Computed values

We ran r2SCAN+U on V2TiO5 [Cmcm] and found that its conventional cell volume (32 atoms) is 366.4 Å³ and its volume per atom is 11.45 Å³. When Re2S2SeTe [P3m1] is calculated with LDA, the cell volume is 113.0 Å³, the number of formula units Z is 1 and the volume per atom is 18.83 Å³. We ran EAM (force field) on Al2AgCo [I-4m2] (remark: doubtful: it relaxed to a cell whose proportions differ from the given one's by over 8%) and found that its unit-cell volume is 123.2 Å³ and its number of atoms in the cell is 8. When TaVSbTe6 [P-1] is calculated with r2SCAN+rVV10, the cell volume V (Z = 4) is 1046 Å³ and the volume per atom is 29.06 Å³. We ran r2SCAN+D4 on Cs6OS2 [P-3m1] and found that its conventional cell volume (Z = 1) is 326.3 Å³. We ran r2SCAN+U+rVV10 on VTl3Br7 [C2] and found that its volume of the unit cell is 680.5 Å³ and its number of atoms in the cell is 22. When HgCd4S4Te [I-4m2] is calculated with r2SCAN, the unit cell volume is 545.9 Å³, the number of formula units Z is 2 and the volume per atom is 27.30 Å³. We ran PET-OMat-S (machine-learned potential) on Ni3CaSb2 [C2/m] and found that its volume of the unit cell is 454.0 Å³ and its number of atoms in the cell is 24. We ran r2SCAN+rVV10 on Zr6BeI12 [R-3] and found that its volume of the unit cell (hexagonal axes) is 1868 Å³ and its number of formula units Z is 3. We ran PBEsol on Al3MnY3Ge2 [P-62m] and found that its unit cell volume is 171.4 Å³ and its number of atoms in the cell is 9. We ran r2SCAN on MnAgBr3 [C2/m] and found that its volume of the unit cell is 545.7 Å³ and its number of atoms in the cell is 20. When In5CP4 [I4/m] is calculated with PBEsol, the unit cell volume (Z = 2) is 378.4 Å³. We ran PBE+D3 on Al2PSb [R3m] and found that its cell volume V (hexagonal axes) is 297.7 Å³ and its number of formula units Z is 3. We ran PBEsol on geversite (PtSb2) and found that its volume of the conventional unit cell is 269.5 Å³ and its number of atoms in the cell is 12. We ran r2SCAN on Au2Cu3 [R-3m] and found that its cell volume (hexagonal axes) is 214.5 Å³ and its number of atoms in the cell is 15. We ran LAK on CuPdHfSi2 [I-4m2] and found that its volume of the conventional unit cell (10 atoms) is 151.8 Å³. When AuSrAs [P63/mmc] is calculated with MS-B86bl, the unit-cell volume is 151.4 Å³ and the number of atoms in the cell is 6. We ran r2SCAN on IrAgCs2Cl6 [P-3m1] and found that its volume of the conventional unit cell (Z = 1) is 299.0 Å³. We ran rSCAN on IrYPO [P4/nmm] and found that its unit cell volume (8 atoms) is 124.7 Å³ and its volume per atom is 15.59 Å³. When Nb4HfN5 [I4/m] is calculated with PBE, the unit-cell volume is 220.8 Å³ and the number of formula units Z is 2. When V3AsN [Cmcm] is calculated with r2SCAN, the cell volume V is 242.6 Å³ and the number of atoms in the cell is 20. We ran r2SCAN+U+rVV10 on VRbBr3 [P63cm] and found that its volume of the unit cell (30 atoms) is 888.6 Å³. When Ti2MoAlN2 [Imm2] is calculated with vdW-DF-cx, the unit-cell volume is 142.8 Å³ and the number of formula units Z is 2. We ran r2SCAN on Zn2AgPd [Fm-3m] and found that its cell volume V (Z = 4) is 234.4 Å³.